Computed values

r²SCAN predicts that In1 Mg3 Pd1 (space group No. 12) has a bulk modulus of 58 GPa. r2SCAN+rVV10 predicts that Sr1 Te3 Tl4 (space group No. 140) has a bulk modulus of 31 GPa. MS2 gives vuorelainenite (MnV2O4) a bulk modulus of 174 GPa. r2SCAN+rVV10 gives Hf1 Mo6 Ta5 (space group No. 71) a bulk modulus of 229 GPa. r2SCAN+rVV10 gives lithium metasilicate (Li2SiO3) (space group No. 36) a bulk modulus of 86 GPa. PET-OMAD-S+D3(BJ) (machine-learned potential) gives ordered Ba0.25Sr0.25Ca0.5S (space group No. 65) a bulk modulus of 60 GPa. r2SCAN+U predicts that Ca1 Fe1 O14 P4 V1 (space group No. 1) has a bulk modulus of 64 GPa. r2SCAN+rVV10 predicts that B1 magnesia has a bulk modulus of 170 GPa. Experimentally, it has a bulk modulus of 163 GPa (periclase, adiabatic).